Computed values

platinum zinc silicide Pt6Zn5Si in Immm, #71 by r2SCAN meta-GGA -> bare plasma frequency ωpl 6.44 eV, rms electron group velocity at EF 11.2 ×10⁵ m/s, λ × ρ0 13.8 ×10⁻¹⁶ Ω m², smallest intraband plasma frequency 5.29 eV, ħω_p (max) 7.74 eV, electrical resistivity times electron mean free path (ρ·λ) for transport along the best axis 9.41 ×10⁻¹⁶ Ω m²
intermetallic LaMg2Ni2 in I4/mmm, #139 by r2SCAN meta-GGA -> bare plasma frequency ωpl 4.38 eV, rms electron group velocity at EF 4.96 ×10⁵ m/s, λ × ρ0 13.4 ×10⁻¹⁶ Ω m², smallest intraband plasma frequency 4.31 eV, ħω_p (max) 4.53 eV, electrical resistivity times electron mean free path (ρ·λ) for transport along the best axis 12.4 ×10⁻¹⁶ Ω m²
intermetallic ScRh2Pt in P4/mmm, #123 by r2SCAN meta-GGA -> bare plasma frequency ωpl 6.08 eV, rms electron group velocity at EF 5.23 ×10⁵ m/s, λ × ρ0 7.46 ×10⁻¹⁶ Ω m², smallest intraband plasma frequency 5.99 eV, ħω_p (max) 6.25 eV, electrical resistivity times electron mean free path (ρ·λ) for transport along the best axis 7.39 ×10⁻¹⁶ Ω m²
intermetallic Ca2ScPt2 in C2/c, #15 by r2SCAN meta-GGA -> bare plasma frequency ωpl 2.97 eV, rms electron group velocity at EF 3.89 ×10⁵ m/s, λ × ρ0 23.5 ×10⁻¹⁶ Ω m², smallest intraband plasma frequency 2.44 eV, ħω_p (max) 3.72 eV, electrical resistivity times electron mean free path (ρ·λ) for transport along the best axis 15.8 ×10⁻¹⁶ Ω m²
zirconium rhodium arsenide Zr2RhAs in P21/m, #11 by r2SCAN meta-GGA -> bare plasma frequency ωpl 3.35 eV, rms electron group velocity at EF 3.36 ×10⁵ m/s, λ × ρ0 16.2 ×10⁻¹⁶ Ω m², smallest intraband plasma frequency 2.95 eV, ħω_p (max) 3.65 eV, electrical resistivity times electron mean free path (ρ·λ) for transport along the best axis 14.0 ×10⁻¹⁶ Ω m²
magnesium titanium hydride Mg7TiH16 in Fm-3m, #225 by r2SCAN meta-GGA -> bare plasma frequency ωpl 1.56 eV, rms electron group velocity at EF 4.86 ×10⁵ m/s, λ × ρ0 104 ×10⁻¹⁶ Ω m²
intermetallic VAgAu2 in P4/mmm, #123 by r2SCAN meta-GGA -> bare plasma frequency ωpl 4.55 eV, rms electron group velocity at EF 5.73 ×10⁵ m/s, λ × ρ0 14.5 ×10⁻¹⁶ Ω m², smallest intraband plasma frequency 3.89 eV, ħω_p (max) 4.85 eV, electrical resistivity times electron mean free path (ρ·λ) for transport along the best axis 13.0 ×10⁻¹⁶ Ω m²
strontium bismuth oxide Sr3Bi2O in Pbam, #55 by r²SCAN+rVV10 -> bare plasma frequency ωpl 0.42 eV, rms electron group velocity at EF 2.11 ×10⁵ m/s, λ × ρ0 636 ×10⁻¹⁶ Ω m², smallest intraband plasma frequency 0.32 eV, ħω_p (max) 0.49 eV, electrical resistivity times electron mean free path (ρ·λ) for transport along the best axis 526 ×10⁻¹⁶ Ω m²